Crystal	Space group	Functional	Result
monoclinic ordered Ta2Mo0.5W0.5CN2	Cm, no. 8	DFT (PBEsol)	unit cell volume 252.8 Å³; number of atoms in the cell 24
Mo4Al3	P6/mmm	PET-MAD-S 1.6 (machine-learned potential)	volume of the unit cell (7 atoms) 104.5 Å³; volume per atom 14.93 Å³
trigonal HgCdSe2	P3m1, no. 156	r²SCAN+rVV10	unit cell volume 115.7 Å³; number of formula units Z 1; volume per atom 28.93 Å³
tetragonal Ni4GeSi3	P4mm, no. 99	GFN1-xTB (tight binding)	unit cell volume 106.9 Å³; number of formula units Z 1
rhombohedral TaCuS2	R3m, no. 160	r2SCAN meta-GGA	conventional cell volume (hexagonal axes) 195.2 Å³; number of atoms in the cell 12
BaAgSnSb	Cmcm	DFT (PBEsol)	unit cell volume 462.2 Å³; number of atoms in the cell 16
body-centered cubic tantalum	-	revPBE	unit cell volume 37.09 Å³; number of atoms in the cell 2; volume per atom 18.54 Å³
Mg4InSbTe4	Cmc21	HSE06 hybrid DFT	volume of the conventional unit cell (Z = 4) 1371 Å³
rhombohedral Pt3Mo	R-3m, no. 166	MACE-MPA-0 (machine-learned potential)	volume of the conventional unit cell (hexagonal axes, 12 atoms) 187.0 Å³
Rb2ScPuS4	P2/m	r²SCAN+rVV10	volume of the conventional unit cell 209.7 Å³; number of atoms in the cell 8; volume per atom 26.21 Å³
hexagonal Mn3Ta2Si	P63/mmc, no. 194	DFT (PBEsol)	cell volume 155.2 Å³; number of atoms in the cell 12
cubic GaCu2Ti	Fm-3m, no. 225	DFT-LDA	conventional cell volume (Z = 4) 203.5 Å³
orthorhombic Cd5RuDy6	Cmmm, no. 65	r2SCAN meta-GGA	volume of the conventional unit cell (24 atoms) 586.6 Å³
rhombohedral AlInMgO4	R3m, no. 160	PBE+D3(BJ)	cell volume (hexagonal axes) 238.2 Å³; number of atoms in the cell 21
rhombohedral CaBaSeTe	R3m, no. 160	HSE06 hybrid DFT	cell volume (hexagonal axes) 412.0 Å³; number of formula units Z 3
CrWF7	C2221	r²SCAN+U+rVV10	cell volume (36 atoms) 430.6 Å³
monoclinic W3Mg2Gd2O14	C2, no. 5	r²SCAN+U	unit-cell volume 517.4 Å³; number of atoms in the cell 42
rhombohedral CdPSe3	R-3, no. 148	SevenNet-0+D3(BJ) (machine-learned potential)	cell volume (hexagonal axes) 709.3 Å³; number of formula units Z 6
tetragonal Ga2AgLiSe4	I-4, no. 82	r2SCAN meta-GGA	unit cell volume (Z = 2) 385.8 Å³; volume per atom 24.11 Å³
CsZn4P2As	P4/mmm	HSE06 hybrid DFT	conventional cell volume 180.6 Å³; number of atoms in the cell 8
PdFeOTe	P4/nmm	DFT (PBEsol)	volume of the unit cell (Z = 2) 124.0 Å³; volume per atom 15.50 Å³
orthorhombic Mg2Y2Ca	Cmcm, no. 63	r2SCAN meta-GGA	unit cell volume 603.2 Å³; number of formula units Z 4; volume per atom 30.16 Å³
orthorhombic PdBa4	Fdd2, no. 43	r2SCAN meta-GGA	unit-cell volume (40 atoms) 2171 Å³
tetragonal ThBiTe	P4/nmm, no. 129	r2SCAN meta-GGA	conventional cell volume (Z = 2) 189.4 Å³
orthorhombic CdCs2Ge3Se8	P212121, no. 19	HSE06+D3	unit cell volume (56 atoms) 1656 Å³
cubic PtRbCsI6	F-43m, no. 216	revTPSS	conventional cell volume (36 atoms) 1514 Å³
half-Heusler titanium cobalt antimonide	-	optB88-vdW	unit cell volume (Z = 4) 204.1 Å³
trigonal CoIrRu	P3m1, no. 156	DFT-LDA	volume of the conventional unit cell (6 atoms) 74.81 Å³
RuSi2	Fm-3m	PET-OMat-S (machine-learned potential)	volume of the unit cell 183.1 Å³; number of formula units Z 4
tetragonal AuCuAg6La8	I4/mmm, no. 139	PET-OMat-S (machine-learned potential)	cell volume V (32 atoms) 883.3 Å³
Ba8Bi5S	I-4	r2SCAN meta-GGA	unit cell volume 1172 Å³; number of formula units Z 2
defect chalcopyrite zinc thiogallate	I-4, no. 82	MS2	volume of the unit cell 293.2 Å³; number of atoms in the cell 14